DFT results

- AlN (Fm-3m), Be on Al's site, in the growth that favours it most: r²SCAN with HSE06 band edges (remark: further charges may be stable) formation energy with Fermi level in mid gap 0.34 eV
- two-layer Ta$_3$SiTe$_6$ slab: r²SCAN+rVV10 (remark: this method failed a lab check: work of separation) work of separation 0.365 J/m²
- Bi$_2$OS$_2$ (P4/nmm, #129): r²SCAN shifted to the HSE06 gap+SOC calculated onset above band gap 0.00 eV, onset of direct absorption at 10 per μm 1.18 eV, direct absorption at 589 nm 50 per μm, efficiency of an ideal solar cell 0.5 μm thick by direct absorption 23.1 %
- stannite Cu2ZnSiTe4 (I-42m): the study of doping limits (r²SCAN+rVV10, against HSE06's band edges) p-type doping limit above the valence-band top -0.13 eV, n-type doping limit below the conduction-band bottom 0.70 eV, lower doping limit -0.13 eV
- CdZnGeSiAs$_4$ (I$\bar{4}$, #82): r²SCAN bulk modulus 68 GPa
- LiAc$_3$Mn$_2$O$_9$ (P$\bar{3}$m1, #164): r²SCAN+U Neel temperature 30 K, mean field temperature 59 K, Curie Weiss temperature -98 K, magnon bandwidth 11 meV, fastest magnon speed 5.5 km/s, slowest magnon speed 2.2 km/s
- Ag$_2$RhV$_2$S$_6$ (P$\bar{1}$, #2): r²SCAN distance to the next valence band of its spin 0.16 eV
- Cu$_2$CdSiSe$_4$ (I$\bar{4}$2m, #121): HSE06 lowest optical phonon at the zone centre (negative if imaginary) 49.25 cm⁻¹